First-principles data

DFT (r2SCAN) predicts that ordered Ba₀.₅Ca₀.₅Cu₅ (space group Pmmm, orthorhombic) has a formation energy relative to the convex hull of 34 meV per atom, a cohesive energy of 3.62 eV/atom, a DOS at the Fermi level of 0.43 per eV per atom, a γ_band of 6.00 mJ/(mol K²) and a theoretical density of 7.18 g cm⁻³.

DFT (r2SCAN) predicts that AgAu₃Sc₄ (space group R-3m, rhombohedral) has a formation energy relative to the convex hull of 3 meV per atom, a cohesive energy of 4.38 eV/atom, a DOS at the Fermi level of 0.60 per eV per atom, a γ_band of 11.36 mJ/(mol K²), a theoretical density of 9.35 g cm⁻³ and a spin-orbit-corrected formation energy per atom of -0.753 eV/atom.

DFT (r2SCAN) gives Cs₃F₉K₂Y (space group P-3m1, trigonal) a formation energy relative to the convex hull of 64 meV per atom, a cohesive energy of 4.19 eV/atom, a DOS at the Fermi level of 0.50 per eV per atom, a γ_band of 17.7 mJ/(mol K²) and a theoretical density of 3.71 g cm⁻³.

DFT (r2SCAN) gives Au₃Mg₄ (space group R-3m, rhombohedral) a formation energy relative to the convex hull of 4 meV per atom, a cohesive energy of 3.01 eV/atom, a DOS at the Fermi level of 0.26 per eV per atom, a γ_band of 4.27 mJ/(mol K²), a theoretical density of 8.54 g cm⁻³ and a spin-orbit-corrected formation energy per atom of -0.585 eV/atom.

DFT (r2SCAN) gives Mo₂Ta₂Ti₄W (space group P-1, triclinic) a formation energy relative to the convex hull of 43 meV per atom, a cohesive energy of 6.05 eV/atom, a DOS at the Fermi level of 0.94 per eV per atom, a γ_band of 19.89 mJ/(mol K²), a theoretical density of 10.34 g cm⁻³ and a spin-orbit-corrected formation energy per atom of -0.059 eV/atom.

DFT (r2SCAN) predicts that P₂RuSrTi (space group I-4m2, tetragonal) has a formation energy relative to the convex hull of 105 meV per atom, a cohesive energy of 5.00 eV/atom, a DOS at the Fermi level of 0.52 per eV per atom, a γ_band of 6.20 mJ/(mol K²) and a theoretical density of 5.17 g cm⁻³.

DFT (r2SCAN) gives C₁₈La₁₁Ru₁₂ (space group I-43m, cubic) a formation energy relative to the convex hull of 0.0 meV per atom, a cohesive energy of 6.56 eV/atom, a DOS at the Fermi level of 0.46 per eV per atom, a γ_band of 44.7 mJ/(mol K²) and a theoretical density of 7.43 g cm⁻³.

DFT (r2SCAN) gives Ag₆Ca₂Ga (space group R-3m, rhombohedral) a formation energy relative to the convex hull of 40 meV per atom, a cohesive energy of 2.92 eV/atom, a DOS at the Fermi level of 0.31 per eV per atom, a γ_band of 6.66 mJ/(mol K²) and a theoretical density of 7.10 g cm⁻³.

DFT (r2SCAN) predicts that Al₂AuY₃ (space group P4/mmm, tetragonal) has a formation energy relative to the convex hull of 63 meV per atom, a cohesive energy of 4.41 eV/atom, a DOS at the Fermi level of 0.61 per eV per atom, a γ_band of 8.58 mJ/(mol K²), a theoretical density of 6.10 g cm⁻³ and a spin-orbit-corrected formation energy per atom of -0.590 eV/atom.

DFT (r2SCAN) predicts that CaLaZn₁₀ (space group Pmmm, orthorhombic) has a formation energy relative to the convex hull of 1 meV per atom, a cohesive energy of 2.04 eV/atom, a DOS at the Fermi level of 0.33 per eV per atom, a γ_band of 9.4 mJ/(mol K²) and a theoretical density of 6.60 g cm⁻³.

DFT (r2SCAN) predicts that SrCrNiAs2 (space group I-4m2) has a formation energy relative to the convex hull of 0.0 meV per atom, a cohesive energy of 3.87 eV/atom, a DOS at the Fermi level of 0.24 per eV per atom, a γ_band of 2.90 mJ/(mol K²) and a theoretical density of 5.89 g cm⁻³.

DFT (r2SCAN) gives Cu7AlSe8 (space group C2) a formation energy relative to the convex hull of 7 meV per atom, a cohesive energy of 3.53 eV/atom, a DOS at the Fermi level of 0.69 per eV per atom, a γ_band of 25.9 mJ/(mol K²) and a theoretical density of 5.58 g cm⁻³.

DFT (r2SCAN) gives MgPtGa (space group P-62m) a formation energy relative to the convex hull of 23 meV per atom, a cohesive energy of 4.17 eV/atom, a DOS at the Fermi level of 0.29 per eV per atom, a γ_band of 2.04 mJ/(mol K²), a theoretical density of 9.50 g cm⁻³ and a spin-orbit-corrected formation energy per atom of -0.737 eV/atom.

DFT (r2SCAN) predicts that Sc6Fe2Ir (space group Immm) has a formation energy relative to the convex hull of 99 meV per atom, a cohesive energy of 4.78 eV/atom, a DOS at the Fermi level of 0.86 per eV per atom, a γ_band of 18.36 mJ/(mol K²), a theoretical density of 5.47 g cm⁻³ and a spin-orbit-corrected formation energy per atom of -0.265 eV/atom.

DFT (r2SCAN) gives BaMg2In2 (space group P4/nmm) a formation energy relative to the convex hull of 44 meV per atom, a cohesive energy of 2.43 eV/atom, a DOS at the Fermi level of 0.53 per eV per atom, a γ_band of 6.20 mJ/(mol K²) and a theoretical density of 4.62 g cm⁻³.

DFT (r2SCAN) predicts that CrFeV₄ (space group C2/m, monoclinic) has a formation energy relative to the convex hull of 0.0 meV per atom, a cohesive energy of 4.53 eV/atom, a DOS at the Fermi level of 0.55 per eV per atom, a γ_band of 7.80 mJ/(mol K²) and a theoretical density of 6.90 g cm⁻³.

DFT (r2SCAN) predicts that Fe₁₂Sc (space group I4/mmm, tetragonal) has a formation energy relative to the convex hull of 60 meV per atom, a cohesive energy of 4.60 eV/atom, a DOS at the Fermi level of 0.48 per eV per atom, a γ_band of 14.7 mJ/(mol K²) and a theoretical density of 7.15 g cm⁻³.

DFT (r2SCAN) gives Cu3Se2Cl2 (space group P2/m) a formation energy relative to the convex hull of 29 meV per atom, a cohesive energy of 3.17 eV/atom, a DOS at the Fermi level of 0.38 per eV per atom, a γ_band of 6.37 mJ/(mol K²) and a theoretical density of 4.97 g cm⁻³.

DFT (r2SCAN) gives Hf₅Nb (space group P-62m, hexagonal) a formation energy relative to the convex hull of 86 meV per atom, a cohesive energy of 6.29 eV/atom, a DOS at the Fermi level of 1.12 per eV per atom, a γ_band of 15.84 mJ/(mol K²), a theoretical density of 12.59 g cm⁻³ and a spin-orbit-corrected formation energy per atom of 0.085 eV/atom.

DFT (r2SCAN) predicts that PtTi₅ (space group Cmmm, orthorhombic) has a formation energy relative to the convex hull of 80 meV per atom, a cohesive energy of 5.23 eV/atom, a DOS at the Fermi level of 0.73 per eV per atom, a γ_band of 10.32 mJ/(mol K²), a theoretical density of 7.26 g cm⁻³ and a spin-orbit-corrected formation energy per atom of -0.384 eV/atom.

DFT (r2SCAN) gives Rh₄TiZn₃ (space group P4/mmm, tetragonal) a formation energy relative to the convex hull of 0.0 meV per atom, a cohesive energy of 4.54 eV/atom, a DOS at the Fermi level of 0.34 per eV per atom, a γ_band of 6.40 mJ/(mol K²) and a theoretical density of 10.06 g cm⁻³.

DFT (r2SCAN) gives Ga₄Ir₂LaRu (space group R-3m, rhombohedral) a formation energy relative to the convex hull of 77 meV per atom, a cohesive energy of 5.08 eV/atom, a DOS at the Fermi level of 0.36 per eV per atom, a γ_band of 6.88 mJ/(mol K²), a theoretical density of 10.85 g cm⁻³ and a spin-orbit-corrected formation energy per atom of -0.593 eV/atom.

DFT (r2SCAN) gives PPtY (space group P6₃/mmc, hexagonal) a formation energy relative to the convex hull of 0.0 meV per atom, a cohesive energy of 5.91 eV/atom, a DOS at the Fermi level of 0.32 per eV per atom, a γ_band of 2.25 mJ/(mol K²), a theoretical density of 9.19 g cm⁻³ and a spin-orbit-corrected formation energy per atom of -1.505 eV/atom.

DFT (r2SCAN) predicts that Ba8AgSn2 (space group C2/m) has a formation energy relative to the convex hull of 38 meV per atom, a cohesive energy of 2.76 eV/atom, a DOS at the Fermi level of 0.36 per eV per atom, a γ_band of 9.3 mJ/(mol K²), a theoretical density of 4.70 g cm⁻³ and a spin-orbit-corrected formation energy per atom of -0.431 eV/atom.

DFT (r2SCAN) gives BaSr5Ga4 (space group C2/m) a formation energy relative to the convex hull of 113 meV per atom, a cohesive energy of 2.54 eV/atom, a DOS at the Fermi level of 0.70 per eV per atom, a γ_band of 16.5 mJ/(mol K²) and a theoretical density of 3.94 g cm⁻³.

DFT (r2SCAN) gives La₃Pd₅ (space group Cmcm, orthorhombic) a formation energy relative to the convex hull of 40 meV per atom, a cohesive energy of 4.88 eV/atom, a DOS at the Fermi level of 0.45 per eV per atom, a γ_band of 8.48 mJ/(mol K²) and a theoretical density of 8.90 g cm⁻³.

DFT (r2SCAN) gives CeIrAl (space group Pnma) a formation energy relative to the convex hull of 0.0 meV per atom, a cohesive energy of 5.83 eV/atom, a DOS at the Fermi level of 0.97 per eV per atom, a γ_band of 6.84 mJ/(mol K²), a theoretical density of 10.1 g cm⁻³ and a spin-orbit-corrected formation energy per atom of -0.931 eV/atom.

DFT (r2SCAN) gives Rh₂Sr₃Zn₄ (space group C2/m, monoclinic) a formation energy relative to the convex hull of 53 meV per atom, a cohesive energy of 2.79 eV/atom, a DOS at the Fermi level of 0.46 per eV per atom, a γ_band of 9.72 mJ/(mol K²) and a theoretical density of 5.67 g cm⁻³.

r2SCAN+rVV10 predicts that Ag₂Br₄Rb (space group P4₂/mmc, tetragonal) has a formation energy relative to the convex hull of 130 meV per atom, a cohesive energy of 2.61 eV/atom, a DOS at the Fermi level of 0.70 per eV per atom, a γ_band of 11.62 mJ/(mol K²) and a theoretical density of 4.17 g cm⁻³.

r2SCAN+rVV10 predicts that Ba₄Cl₂PdPt (space group P2/m, monoclinic) has a formation energy relative to the convex hull of 28 meV per atom, a cohesive energy of 4.26 eV/atom, a DOS at the Fermi level of 0.62 per eV per atom, a γ_band of 11.76 mJ/(mol K²), a theoretical density of 5.66 g cm⁻³ and a spin-orbit-corrected formation energy per atom of -1.481 eV/atom.

DFT (r2SCAN) gives Li₂PaS₆Ti₂ (space group C2/m, monoclinic) a formation energy relative to the convex hull of 32 meV per atom, a cohesive energy of 5.01 eV/atom, a DOS at the Fermi level of 0.20 per eV per atom, a γ_band of 5.2 mJ/(mol K²), a theoretical density of 4.13 g cm⁻³ and a spin-orbit-corrected formation energy per atom of -1.686 eV/atom.

DFT (r2SCAN) gives AlCuGa₂Y (space group I-4m2, tetragonal) a formation energy relative to the convex hull of 12 meV per atom, a cohesive energy of 4.01 eV/atom, a DOS at the Fermi level of 0.19 per eV per atom, a γ_band of 2.20 mJ/(mol K²) and a theoretical density of 6.03 g cm⁻³.